NiPdF6 in R-3, F diffusion via vacancies, ion charge: -1, path: the easiest by r2SCAN+U on a learned potential's paths => E_m 1.06 eV
rutile titanium(IV) oxide, migration of the Mg(Ti)–Vac(Ti) pair, q=-6 by r²SCAN (remark: 1 of the search's elastic bands or relaxations gave no result, which could hide a lower path; The guest and the vacancy have formal charges of one sign, so they may repel, and be kept together only by the definition) => barrier to long-range migration in three dimensions 1.65 eV, highest TS energy among impurity hops 1.65 eV
rutile tin(IV) oxide, migration of the Cl(O)–Vac(O) pair, q=+1 by r²SCAN (remark: The lowest form has the vacancy as far from the guest as the definition allows, so they may repel, and be kept together only by the definition; this method missed its lab check) => migration energy E_m parallel to [0 0 1] 3.62 eV
bulk 2H-tungsten(IV) sulfide, Cl interstitial migration, q=+1 by RPA+ on HSE06's orbitals (remark: In this method r2SCAN's two structures are level within 0.03 eV, so they probably aren't its own minimum and saddle, and its own barrier may be higher; The program warned of gap_may_close; this method missed its lab check) => (0 0 1) in-plane migration barrier 0.00 eV
SiGe, N migration by the interstitial mechanism, ordered zinc-blende, charge -1 by r²SCAN => E_mig for diffusion in three dimensions 1.21 eV
zinc-blende aluminium arsenide, migration of the Sb(As)–Vac(As) pair, q=+1 by HSE06 (remark: The lowest form's or the saddle's largest moves, in the smaller cell and then in HSE06, add up to over 0.8 Å, so HSE06's value is less sure) => barrier to long-range migration in three dimensions 2.83 eV, highest TS energy among impurity hops 2.21 eV
bixbyite scandium sesquioxide, Ru interstitial migration, q=+2 by HSE06 (remark: At the highest saddle the closed shell isn't the lowest electronic state; If the spin changes on the way, to 2 unpaired electrons, the barrier in r2SCAN could be as low as 3.01 eV; If the spin changes on the way, to 2 unpaired electrons, the barrier in HSE06 could be as low as 3.08 eV) => barrier to long-range migration in three dimensions 3.71 eV
polar orthorhombic hafnium(IV) oxide, Ti interstitial migration, q=+2, unpaired electrons: 2 by HSE06 (remark: r2SCAN's barrier changed by +0.40 eV from the smaller supercell to the larger, so it may not be converged in the cell's size; If the spin changes on the way, to 0 unpaired electrons, the barrier in r2SCAN could be as low as 2.57 eV) => E_mig along [0 0 1] 2.74 eV
ZnO in P63mc, F migration by the vacancy mechanism, wurtzite, on O's site, paired with a vacancy of O, charge +1 by r²SCAN => energy barrier for migration within the (0 0 1) plane 2.32 eV, highest TS energy among impurity hops 2.30 eV, three-dimensional diffusion barrier (upper limit) 2.73 eV
rock-salt magnesium monoxide, Au interstitial migration, q=-1 by r²SCAN => barrier to long-range migration in three dimensions 0.95 eV
zircon-type hafnium(IV) silicate, P interstitial migration, q=-1 by r²SCAN => E_mig along [0 0 1] 0.94 eV, three-dimensional diffusion barrier (upper limit) 1.48 eV
orthorhombic yttrium(III) fluoride, Ni interstitial migration, q=0 by HSE06 => E_mig along [0 1 0] 0.69 eV
rhombohedral lanthanum aluminium oxide, S interstitial migration, q=-2 by HSE06 => barrier to long-range migration in three dimensions 2.22 eV
eta2-CuAl in C2/m, Cu diffusion via vacancies, path: the easiest by r2SCAN on a learned potential's paths => E_m 1.47 eV
CaRu2P2 in I4/mmm, Ca diffusion via vacancies, path: the easiest by r2SCAN on a learned potential's paths => E_m 2.09 eV
WSe2, Cl migration by the vacancy mechanism, bulk 2H, on Se's site, paired with a vacancy of Se, charge +1 by RPA+ on r2SCAN's orbitals (remark: r2SCAN's gap at that k-point is only 0.38 eV in one structure, and the RPA is unsure at small gaps; this method missed its lab check) => (0 0 1) in-plane migration barrier 3.07 eV